First-principles data

With r2SCAN meta-GGA, we obtain for orthorhombic MgCd$_2$Hg$_2$Se$_5$ (space group Imm2, no. 44) a configurational energy (I$\bar{4}$m2 ordering taken as zero) of 0.742 meV atom⁻¹.